r2SCAN+rVV10 run on K₂Sn₂S₃ in P2₁/c, monoclinic finished: unit-cell volume (Z = 4) = 801.1 Å³
DFT (r2SCAN) run on BSb in P4₂/mnm, tetragonal finished: unit cell volume = 153.2 Å³, number of formula units Z = 4
PET-OMAD-S (machine-learned potential) run on Ga₃As₂Sb in Cm, monoclinic finished: volume of the unit cell = 590.2 Å³, number of formula units Z = 4
DFT-LDA run on Pb₂ZrSnO₆ in R3m, rhombohedral finished: volume of the unit cell (hexagonal axes) = 414.6 Å³, number of formula units Z = 3, volume per atom = 13.82 Å³
DFT (r2SCAN) run on ZnAl₂Te₄ in C222₁, orthorhombic finished: volume of the conventional unit cell = 901.6 Å³, number of atoms in the cell = 28
MACE-MPA-0 (machine-learned potential) run on CSi5 in P-3m1 finished: unit cell volume (12 atoms) = 204.5 Å³
DFT (PBE) run on Ba₂HfMnO₆ in P4/mmm, tetragonal (remark: not the ground state) finished: volume of the conventional unit cell = 134.7 Å³, number of atoms in the cell = 10
DFT (r2SCAN) run on V₄WRu in P4/mmm, tetragonal finished: volume of the unit cell (Z = 1) = 81.94 Å³
DFT (PBEsol) run on V₂InO₆ in C2/m, monoclinic finished: volume of the conventional unit cell = 204.0 Å³, number of atoms in the cell = 18, volume per atom = 11.33 Å³
DFT (r2SCAN) run on ordered K₀.₅Rb₁.₅ZnSe₂ in Cm, monoclinic finished: conventional cell volume (20 atoms) = 633.5 Å³, volume per atom = 31.67 Å³
SevenNet-0 (machine-learned potential) run on rock-salt ZrN in Fm3̄m, cubic finished: cell volume (8 atoms) = 98.34 Å³
DFT (r2SCAN) run on Y₃BiSe₂ in C2/m, monoclinic finished: volume of the conventional unit cell (24 atoms) = 633.8 Å³
r2SCAN+D3(BJ)-ATM run on Mg4SiGeO8 in P3m1 finished: cell volume V = 148.4 Å³, number of atoms in the cell = 14, volume per atom = 10.60 Å³
DFT (PBEsol) run on Fe8RuNi in P3m1 finished: unit-cell volume = 103.3 Å³, number of formula units Z = 1
PET-OMat-S (machine-learned potential) run on arsenopyrite-type FeAsSe finished: unit-cell volume (Z = 4) = 190.6 Å³, volume per atom = 15.88 Å³
DFT (PBEsol) run on tetragonal LaC₂ finished: cell volume = 98.74 Å³, number of atoms in the cell = 6